{"compound": "Na2CdTe2 (sodium cadmium telluride)", "space_group": "No. 72", "method": "r2SCAN+rVV10", "unit-cell volume [Å³]": 613.8, "number of formula units Z": 4, "volume per atom [Å³]": 30.69}
{"compound": "Fr2KGdF6 (francium potassium gadolinium fluoride)", "space_group": "No. 2", "method": "r2SCAN", "unit cell volume [Å³]": 219.7, "number of formula units Z": 1}
{"compound": "La2ZnO4 (lanthanum zinc oxide)", "space_group": "No. 129", "method": "r2SCAN", "cell volume (Z = 2) [Å³]": 201.6}
{"compound": "SrCaTi2O6", "space_group": "P4/mmm", "method": "rigid-ion Morse (force field)", "volume of the conventional unit cell [Å³]": 117.3, "number of formula units Z": 1}